Computed values

Crystal  Space group  experimental value  Functional  Remark  Result
PrP3O9  C222_1, orthorhombic  -  HSE06  4f levels left out  calculated least direct gap 7.47 eV
RbTl2Zn2F7  I4/mmm, tetragonal  -  HSE06  -  calculated least direct gap 5.17 eV; calculated band gap with spin-orbit coupling 4.95 eV; calculated least direct gap with spin-orbit coupling 4.95 eV
CsRbIn2Cl4  P2/m, monoclinic  -  r2SCAN+rVV10  -  calculated least direct gap 2.85 eV
Tl2VBrCl5  Imm2  -  HSE06  -  calculated least direct gap 2.04 eV; calculated band gap with spin-orbit coupling 1.70 eV
CaZn2P2  P-3m1, trigonal  -  r2SCAN+D4  -  calculated least direct gap 1.45 eV
GeSb2Te4  R3m  -  GW (G0W0 from HSE06)  -  calculated least direct gap 0.48 eV; quasiparticle weight at valence top 0.77; quasiparticle weight at conduction bottom 0.77
Sr5P8  C2/m, monoclinic  -  HSE06  -  calculated least direct gap 1.93 eV
In2Ge2O7  Fd-3m, cubic  In2Ge2O7 (C2/m): band gap = 4.43 eV  HSE06  -  calculated least direct gap 3.16 eV; calculated band gap with spin-orbit coupling 3.14 eV
RhSbS3  R-3, rhombohedral  -  HSE06  -  calculated least direct gap 0.99 eV; calculated band gap with spin-orbit coupling 0.76 eV
UTeI  Pmmn, orthorhombic  -  HSE06  -  calculated least direct gap 1.49 eV
BaPdSe  Cmcm, orthorhombic  -  HSE06  -  calculated least direct gap 0.89 eV; calculated band gap with spin-orbit coupling 0.87 eV
La2MgCrO6  C2/m, monoclinic  -  HSE06  -  calculated least direct gap 2.35 eV
Ag2PbRuCl8  P-1  -  HSE06  -  calculated least direct gap 0.90 eV
NaNbO2  P6_3/mmc, hexagonal  -  HSE06  -  calculated least direct gap 2.41 eV; calculated band gap with spin-orbit coupling 2.26 eV
MgSe  Pa-3, cubic  MgSe (zincblende, F-43m): band gap = 4.0 eV  HSE06  -  calculated least direct gap 2.68 eV; calculated band gap with spin-orbit coupling 2.57 eV
C5H6N2O2S  P-1, triclinic  -  r2SCAN+rVV10  -  calculated least direct gap 4.04 eV